According to r²SCAN+rVV10, Si2Se3 (space group R-3) has a volume of the conventional unit cell (hexagonal axes) of 3398 Å³, a number of formula units Z of 24 and a volume per atom of 28.32 Å³.

At the LDA level, CoRuLa2O6 (space group Fm-3m) shows a volume of the conventional unit cell of 450.4 Å³ and a number of formula units Z of 4.

According to r2SCAN, TlSn2SbTe2 (space group P-3m1) has a conventional cell volume of 191.3 Å³ and a number of formula units Z of 1.

According to PBEsol, In2GaTe2Se (space group I4mm) has a unit cell volume of 314.2 Å³ and a number of atoms in the cell of 12.

According to PET-MAD-S 1.6 (machine-learned potential), GaInPAs (space group Pmm2) has a volume of the conventional unit cell of 96.78 Å³ and a number of formula units Z of 1.

At the r2SCAN level, Au7Ag2 (space group P-62m) shows a volume of the conventional unit cell (9 atoms) of 158.5 Å³ and a volume per atom of 17.61 Å³.

At the HSEsol level, CuAg4Sn (space group C2/m) shows a cell volume V of 202.6 Å³ and a number of atoms in the cell of 12.

At the r²SCAN+U level, UTlCs2Cl8 (space group P2/m) shows a unit-cell volume (Z = 1) of 471.4 Å³.